Computed values

Task: estimate the r²SCAN+U result for the (001) surface of CrCaP2O7 (P-1, triclinic) (O termination above O).
Answer: calculated band gap energy at the crystal face 2.53 eV

Task: estimate the r2SCAN meta-GGA result for the (100) surface of zinc arsenide ZnAs (Pbca, orthorhombic) (As termination above Zn).
Answer: calculated band gap energy at the crystal face 0.62 eV

Task: estimate the r2SCAN meta-GGA result for the (01-11) surface of apatite-type Sr10P6O24S (O termination above Sr and O).
Answer: calculated band gap energy at the crystal face 3.06 eV

Task: estimate the r2SCAN meta-GGA result for the (001) surface of GaCuSr2O3S (P4/nmm, tetragonal) (O termination above Sr).
Answer: calculated band gap energy at the crystal face 1.19 eV

Q: What does r²SCAN+rVV10 give for the (011) surface of KSb2Se4 (P-1, triclinic) (Se termination above Se and K)?
A: The calculated band gap energy at the crystal face is 1.24 eV.

Q: What does r2SCAN meta-GGA give for the (10-12) surface of MgBa3Sb2O9 (P63/mmc, hexagonal) (2 O termination above half a plane of Ba4O2, O, Sb and BaO)?
A: The calculated band gap energy at the crystal face is 2.96 eV.

Task: estimate the r2SCAN meta-GGA result for the (01-12) surface of lanthanum manganese carbide La11Mn3C18 (R-3, rhombohedral) (LaC (out of La2C3) termination above LaC, C, LaC2 (out of La2C3) and C).
Answer: calculated band gap energy at the crystal face 0.14 eV

Task: estimate the r2SCAN meta-GGA result for the (101) surface of barium strontium silicide BaSrSi (Pnma, orthorhombic) (Ba termination above Si).
Answer: calculated band gap energy at the crystal face 0.16 eV